Simulation summary

1. orthorhombic K2CdPb(110) surface (Cmcm), K-terminated, with Pb beneath, from the bulk band edges: r2SCAN surface ionization energy 2.2 eV